Formula  Space group  Functional  Result
monoclinic La₂CoAg  P2₁/m  DFT-r2SCAN  formation energy relative to the convex hull 68 meV/atom; energy of cohesion 3.97 eV/atom; density of states at the Fermi energy 0.59 per eV per atom; bare electronic specific heat coefficient γ 5.56 mJ/(mol K²); mass per unit volume 7.13 g cm⁻³
tetragonal BaCoIrAs₂  I-4m2  DFT-r2SCAN  formation energy relative to the convex hull 22 meV/atom; energy of cohesion 4.61 eV/atom; density of states at the Fermi energy 0.54 per eV per atom; bare electronic specific heat coefficient γ 6.40 mJ/(mol K²); mass per unit volume 8.51 g cm⁻³; heat of formation with spin-orbit effects included -0.680 eV/atom
CsPdH2  Cmcm  DFT-r2SCAN  formation energy relative to the convex hull 0.0 meV/atom; energy of cohesion 2.69 eV/atom; density of states at the Fermi energy 0.13 per eV per atom; bare electronic specific heat coefficient γ 1.20 mJ/(mol K²); mass per unit volume 4.50 g cm⁻³
hexagonal ErCuAl  P-62m  DFT-r2SCAN  formation energy relative to the convex hull 0.0 meV/atom; density of states at the Fermi energy 0.58 per eV per atom; bare electronic specific heat coefficient γ 4.08 mJ/(mol K²); mass per unit volume 7.76 g cm⁻³
hexagonal Ba₃Sr₃AgIn₂  P-62m  DFT-r2SCAN  formation energy relative to the convex hull 99 meV/atom; energy of cohesion 2.40 eV/atom; density of states at the Fermi energy 0.76 per eV per atom; bare electronic specific heat coefficient γ 16.20 mJ/(mol K²); mass per unit volume 4.45 g cm⁻³
hexagonal LaPdGe  P-6m2  DFT-r2SCAN  formation energy relative to the convex hull 19 meV/atom; energy of cohesion 4.97 eV/atom; density of states at the Fermi energy 0.66 per eV per atom; bare electronic specific heat coefficient γ 4.68 mJ/(mol K²); mass per unit volume 7.75 g cm⁻³
Sr6As2PSe  P21/c  r2SCAN+rVV10  formation energy relative to the convex hull 106 meV/atom; energy of cohesion 3.79 eV/atom; density of states at the Fermi energy 0.21 per eV per atom; bare electronic specific heat coefficient γ 4.9 mJ/(mol K²); mass per unit volume 3.87 g cm⁻³
cubic VPd₃  Pm-3m  DFT-r2SCAN  formation energy relative to the convex hull 0.0 meV/atom; energy of cohesion 4.52 eV/atom; density of states at the Fermi energy 0.94 per eV per atom; bare electronic specific heat coefficient γ 8.92 mJ/(mol K²); mass per unit volume 10.53 g cm⁻³